[r2SCAN+rVV10] potassium gold antimonide (K2AuSb) (space group Cmcm) (remark: without LO-TO splitting): highest-frequency Γ mode without LO–TO splitting = 183 cm^-1
[r2SCAN+U+rVV10] MnGeBr4 (space group C2/m): principal component of the electric field gradient at the manganese site = 0.42 ×10²¹ V/m², Mn quadrupolar asymmetry parameter ηQ = 0.28, abs(CQ) for Mn = 3.33 MHz, highest Mn NQR frequency = 0.984 MHz, principal component of the electric field gradient at the germanium site = 0.84 ×10²¹ V/m², Ge quadrupolar asymmetry parameter ηQ = 0.27
[HSE06+D3] scandium oxyiodide (ScOI) (space group C2/m), atomically thin sheet, 2 layers: energy of cleavage = 0.16 J/m2
[r2SCAN+rVV10] Au4AtCl3 (space group Cmm2): in-plane electron mass = 0.76 m0, me* (DOS) = 0.87 m0, effective density of states in the conduction band at room temperature = 2e+19 per cm³, energy of the next conduction band above the lowest one = 0.73 eV, effective mass (holes) = 0.63 m0, hole eff. mass (in-plane) = 0.43 m0
[DFT-r2SCAN] Sc2HfZn5 (space group I4/mmm): net magnetization = 0.045 T, Fermi-level spin polarization = 45 %
[DFT-r2SCAN] ordered ZnSn0.5Si0.5As2(001) slab (space group I-4), outermost layer a half layer of As, subsurface ZnSi, from the bulk band edges: surface electron affinity = 4.42 eV
[DFT-r2SCAN] BaCoN3 (space group C2/m): energy above the ground-state hull = 0.0 meV atom⁻¹, cohesive energy = 4.64 eV atom⁻¹, volumetric mass density = 4.20 g/cm³
[PET-OMat-S (machine-learned potential)] Zn2Pb3Se2Te3 (space group Imm2): softest optical mode frequency at q = 0 (negative if unstable) = -31.52 cm^-1
[DFT-PBEsol] InGeAlTe3 (space group P3m1): Poisson's ratio (Hill) = 0.296, aggregate compressional wave velocity VP = 3.381 km s⁻¹, vt (polycrystal) = 1.821 km s⁻¹, Debye temperature from elastic constants = 202.2 K
[DFT-r2SCAN] lithium manganese hafnium sulfide (LiMnHfS4) (space group Imma): magnetization M = 0.00 μB/atom
[r2SCAN+rVV10] La4SbTe3 (space group I4/mmm): elastic constant C11 = 153 GPa, elastic constant C12 = 14.2 GPa, elastic constant C13 = 13.8 GPa, elastic constant C33 = 150 GPa, elastic constant C44 = 15.0 GPa, elastic constant C66 = 15.2 GPa
[r2SCAN+rVV10 and r2SCAN] potassium zinc telluride (K2ZnTe2) (space group Ibam): effective longitudinal optical phonon frequency = 20 meV